DFT results

HSE06 run on a-GeO2, interstitial oxygen (O_i), arithmetic mean over sites (remark: this method failed its lab check; a learned potential made the glass) finished: effective U for charge state 0 = 2.12 eV, effective U for charge state -1 = -0.72 eV
HSE06 run on a-La2Hf2O7, hafnium-site silicon (Si_Hf), arithmetic mean over sites (remark: this method failed its lab check; a learned potential made the glass; only 1 of 6 sites gave a value) finished: effective U for charge state -1 = -1.22 eV
HSE06 run on amorphous TeO2, interstitial Ag, mean over sites (remark: this method failed its lab check; a learned potential made the glass; only 3 of 6 sites gave a value) finished: effective U for charge state +1 = 2.43 eV
HSE06 run on a-InGaZnO4, gallium-site manganese (Mn_Ga), arithmetic mean over sites (remark: this method failed its lab check; a learned potential made the glass) finished: effective U for charge state +1 = 1.11 eV, effective U for charge state 0 = 1.50 eV
HSE06 run on amorphous ZrO2, interstitial Ni, mean over sites (remark: this method failed its lab check; a learned potential made the glass) finished: effective U for charge state +2 = 2.21 eV, effective U for charge state +1 = 1.28 eV